Computed values

Sr2U3S8 (C2/m, #12) by r2SCAN+rVV10 => electrons per atom (filled shells, U 6d) 2.3, electrons per atom (filled shells, U 5f) 2.9, band centre from the Fermi level (filled shells, U 5f) -1.06 eV, electrons per atom (filled shells, S 3p) 4.6, band centre from the Fermi level (filled shells, S 3p) -3.08 eV
(110) Ti2FePtSb2 surface (I-42d, #122), film 8.5 angstroms in thickness by r2SCAN => surface ionization energy 4.4 eV
TiNi/AlGaN2 (0001) by r2SCAN with HSE06 band edges (remark: this method failed its lab check) => electron barrier 1.04 eV, hole barrier 3.15 eV
Ca6Bi3As (P2_1/c, #14) by r2SCAN+rVV10 => elastic constant (C44) 16.6 GPa, elastic constant (C55) 10.8 GPa, elastic constant (C66) 17.6 GPa, elastic constant (C15) -1.0 GPa, elastic constant (C25) -3.2 GPa, elastic constant (C35) 1.2 GPa
NbAu2 (P6/mmm, #191) by HSE06 (remark: without LO-TO splitting) => top optical phonon 170 cm⁻¹
CuPt-ordered In0.5Ga0.5P (R3m, #160), vacancy on the gallium sublattice by HSE06 => transition level above valence band (+1/0) 0.89 eV, transition level below conduction band (+1/0) 0.60 eV
Pbcm PbO(100) on F-43m AlP(110) by r2SCAN+rVV10 => work of separation 0.287 J/m², shortest distance across 3.44 Å, interface dipole -0.287 eV
Pb2SnCl8 (C2/m, #12) by r2SCAN+rVV10 => field gradient Vzz (Pb) -19.0 ×10²¹ V/m², field gradient's asymmetry (Pb) 0.09, field gradient Vzz (Sn) -11.5 ×10²¹ V/m², field gradient's asymmetry (Sn) 0.16